r2SCAN+rVV10 run on C13H13NO2S (space group P-1) finished: E_f = -0.16 eV atom⁻¹
r2SCAN run on RhPd3 (space group Pmmn) (remark: doubtful) finished: E_f = 0.07 eV atom⁻¹